DFT results

Calculations on fcc Pd(100) on a cubic CdSe(100) substrate with r2SCAN+rVV10 yield a shortest distance across of 2.39 Å and an interface dipole of -1.06 eV.
With GGA-PBEsol, we obtain for MnPd₅ (space group #189) (sheared by +2.25% between the [11̄00] and [112̄0] axes) (remark: not the ground state) a lowest optical phonon at the zone centre (negative if imaginary) of 100.1 cm⁻¹.